First-principles data

[HSE06] tetragonal NbFePt2 (space group #123): formation energy = -0.57 eV per atom
[r²SCAN] orthorhombic PdF3 (space group #62): cohesive energy (E_coh) = 3.14 eV per atom
[r²SCAN+U shifted to the HSE06 gap] NiSbAsO6 (space group P-31c): refractive index for 589 nm light polarised normal to the c axis = 2.01, refractive index at 589 nm for light polarized along c = 1.93
[r²SCAN] orthorhombic Sc3TiN4 (space group #65): net spin moment = 0.00 Bohr magnetons per atom
[r²SCAN+rVV10] monoclinic Bi5Cu4S10 (space group #12): G-modulus = 23 GPa, Young modulus = 60 GPa
[r²SCAN+rVV10] InAlSe3 (space group Cmc21): specific isochoric heat capacity cv at T = 298 K = 0.307 J/(g K)
[r²SCAN] orthorhombic KZnSiO2(BO3) (space group #19): area-weighted mean surface energy from the Wulff construction = 0.55 J m-2, largest {hkl} Wulff area fraction = 53 %, flatness of the Wulff construction = 1.42, elongation of the Wulff shape = 1.2, particle sphericity from the Wulff construction = 0.85, E_f of a 5 nm nanoparticle = -2.372 eV per atom
[HSE06] tetragonal Ba2NpO4 (space group #139): calculated Eg^dir = 2.71 eV